Calculated properties

Crystal  Space group  Theory  Result
rhombohedral lanthanum nickel silicide LaNi2Si  R-3m  r²SCAN  Im ε_inter at ħω = 3 eV 10; Im ε_inter at ħω = 5 eV 6.5
KPuN2  R-3m  r²SCAN  Im ε_inter at ħω = 3 eV 6.6; Im ε_inter at ħω = 5 eV 4.6
hexagonal Y3Cu2In3 intermetallic  P-62m  r²SCAN  Im ε_inter at ħω = 3 eV 13; Im ε_inter at ħω = 5 eV 5.2
monoclinic Y3In2Al2 intermetallic  C2/m  r²SCAN  Im ε_inter at ħω = 0.5 eV 89; Im ε_inter at ħω = 0.75 eV 48; Im ε_inter at ħω = 1 eV 31; Im ε_inter at ħω = 1.25 eV 19; Im ε_inter at ħω = 1.5 eV 17; Im ε_inter at ħω = 2 eV 15
tetragonal gold antimonide Au5Sb3  P4/mmm  r²SCAN  Im ε_inter at ħω = 0.5 eV 135; Im ε_inter at ħω = 0.75 eV 99; Im ε_inter at ħω = 1 eV 71; Im ε_inter at ħω = 1.25 eV 54; Im ε_inter at ħω = 1.5 eV 33; Im ε_inter at ħω = 2 eV 19
hexagonal ErPdIn intermetallic  P-62m  r²SCAN  Im ε_inter at ħω = 3 eV 10; Im ε_inter at ħω = 5 eV 6.9
telluronevskite (Bi3TeSe2)  -  r²SCAN+rVV10  Im ε_inter at ħω = 3 eV 29; Im ε_inter at ħω = 5 eV 3.0
orthorhombic CaY5Ag6 intermetallic  Cmmm  r²SCAN  Im ε_inter at ħω = 3 eV 5.4; Im ε_inter at ħω = 5 eV 4.9
cubic CaRhZn4 intermetallic  F-43m  r²SCAN  Im ε_inter at ħω = 3 eV 11; Im ε_inter at ħω = 5 eV 9.4
Mg2HfTi  R3m  r²SCAN  Im ε_inter at ħω = 0.5 eV 35; Im ε_inter at ħω = 0.75 eV 65; Im ε_inter at ħω = 1 eV 51; Im ε_inter at ħω = 1.25 eV 61; Im ε_inter at ħω = 1.5 eV 49; Im ε_inter at ħω = 2 eV 32
rhombohedral La2CoAu intermetallic  R-3m  r²SCAN  Im ε_inter at ħω = 0.5 eV 58; Im ε_inter at ħω = 0.75 eV 32; Im ε_inter at ħω = 1 eV 28; Im ε_inter at ħω = 1.25 eV 40; Im ε_inter at ħω = 1.5 eV 36; Im ε_inter at ħω = 2 eV 24
orthorhombic scandium rhodium nitride Sc3RhN  Cmcm  r²SCAN  Im ε_inter at ħω = 3 eV 12; Im ε_inter at ħω = 5 eV 8.0
Na2RaSn  Pmmn  r²SCAN  Im ε_inter at ħω = 0.5 eV 1.4; Im ε_inter at ħω = 0.75 eV 3.7; Im ε_inter at ħω = 1 eV 11; Im ε_inter at ħω = 1.25 eV 14; Im ε_inter at ħω = 1.5 eV 21; Im ε_inter at ħω = 2 eV 17
tetragonal BaIn2Sn2 intermetallic  I4/mmm  r²SCAN  Im ε_inter at ħω = 3 eV 17; Im ε_inter at ħω = 5 eV 4.5
HfPd9Ag2  P4/mmm  r²SCAN  Im ε_inter at ħω = 3 eV 12; Im ε_inter at ħω = 5 eV 7.0
orthorhombic Hf4IrPt3 intermetallic  Pmm2  r²SCAN  Im ε_inter at ħω = 0.5 eV 64; Im ε_inter at ħω = 0.75 eV 55; Im ε_inter at ħω = 1 eV 48; Im ε_inter at ħω = 1.25 eV 30; Im ε_inter at ħω = 1.5 eV 22; Im ε_inter at ħω = 2 eV 15
tetragonal SrCaSn6 intermetallic  P4/mmm  r²SCAN  Im ε_inter at ħω = 0.5 eV 189; Im ε_inter at ħω = 0.75 eV 129; Im ε_inter at ħω = 1 eV 86; Im ε_inter at ħω = 1.25 eV 47; Im ε_inter at ħω = 1.5 eV 38; Im ε_inter at ħω = 2 eV 18
orthorhombic lithium barium aluminum silicide LiBa2AlSi2  Ibam  r²SCAN  Im ε_inter at ħω = 3 eV 14; Im ε_inter at ħω = 5 eV 5.9
orthorhombic BaMgGa intermetallic  Pnma  r²SCAN  Im ε_inter at ħω = 3 eV 12; Im ε_inter at ħω = 5 eV 3.6
tetragonal TiTa2Ru3 intermetallic  P4/mmm  r²SCAN  Im ε_inter at ħω = 3 eV 30; Im ε_inter at ħω = 5 eV 17
cubic ScZrFe4 intermetallic  F-43m  r²SCAN  Im ε_inter at ħω = 0.5 eV 37; Im ε_inter at ħω = 0.75 eV 48; Im ε_inter at ħω = 1 eV 57; Im ε_inter at ħω = 1.25 eV 31; Im ε_inter at ħω = 1.5 eV 30; Im ε_inter at ħω = 2 eV 28
orthorhombic CaPd5Ga7 intermetallic  Imm2  r²SCAN  Im ε_inter at ħω = 3 eV 11; Im ε_inter at ħω = 5 eV 7.3
HfTaNb4  C2/m  r²SCAN  Im ε_inter at ħω = 3 eV 17; Im ε_inter at ħω = 5 eV 18
orthorhombic Fe2Rh intermetallic  Cmcm  r²SCAN  Im ε_inter at ħω = 3 eV 21; Im ε_inter at ħω = 5 eV 7.2